- alpha-PtO$_2$ in #164: r²SCAN+rVV10 volumetric mass density 11.10 g cm⁻³, atomisation energy per atom 4.54 eV atom⁻¹ [lab value: density 10.2 g/cm³]
- C$_{10}$H$_{10}$Cl$_2$N$_2$OS in #2: HSE calculated band gap 3.6 eV
- AlYLa$_2$C in #123: r²SCAN mean Bader basin volume V$_{Bader}$ of La 25.2 Å3, mean Bader basin volume V$_{Bader}$ of Y 19.3 Å3, mean Bader basin volume V$_{Bader}$ of Al 45.8 Å3, mean Bader basin volume V$_{Bader}$ of C 18.8 Å3
- Cu$_2$ScKP$_2$ in #164: r²SCAN electric field gradient V$_{zz}$ at P -1.35 ×10²¹ V/m², (V$_{xx}$ − V$_{yy}$)/V$_{zz}$ at the P site 0.00
- Zn$_3$InAu$_2$ in #115, on the lattice of Au2InAl3: SOGGA average DOS within approximately ±0.2 eV of the Fermi level 0.336 states/eV per atom
- SnCuNa$_2$Se$_4$ in #82: HSE largest sphere-integrated Cu moment magnitude 0.43 Bohr magnetons
- C8H10O8P2U in P21/c: r²SCAN+rVV10 distance to the convex hull 112 meV atom⁻¹, atomisation energy per atom 5.23 eV atom⁻¹, volumetric mass density 2.87 g cm⁻³, formation energy with SOC -1.070 eV atom⁻¹
- Sc$_3$YMg$_3$ in #176, (0001)-oriented surface, 13.1 Å film: OFR2 average DOS within approximately ±0.2 eV of the Fermi level 1.710 states/eV per atom
- Sn$_2$InCd$_4$Li$_8$SbTe$_{16}$ in #115: r²SCAN+rVV10 formation energy from the elements -0.6 eV atom⁻¹
- VBiMg$_2$O$_6$ in #63, $\mathrm{S_{O}}$ center (4-fold site), 1 in 24: DSH calculated largest E$_g$ near the Fermi energy 5.274 eV, calculated electronic gap between occupied and empty levels 5.274 eV
- Ga$_5$CuRu$_4$ in #123: r²SCAN bulk modulus 198 GPa
- CaH$_4$S$_2$Br$_2$ in #12: HSE lowest ω$_{opt}$(Γ) (< 0 if imaginary) -260.1 cm⁻¹
- Cu$_2$CdSiSe$_{0.417}$S$_{3.583}$ in #31, random solid solution: r²SCAN atomic volume 19 A^3/atom
- GaCo$_2$Fe$_8$ in #12: r²SCAN m(Co) 2.00 Bohr magnetons, m(Ga) -0.12 Bohr magnetons
- AlV$_4$C$_2$S in #187: r²SCAN 3d-projected local density of states at the Fermi level per eV per vanadium atom 1.16, 3p-projected local density of states at the Fermi level per eV per aluminum atom 0.14, 2p-projected local density of states at the Fermi level per eV per carbon atom 0.063, 3p-projected local density of states at the Fermi level per eV per sulfur atom 0.093
- LiMoO$_6$P in #14: r²SCAN static ε$_r$ 9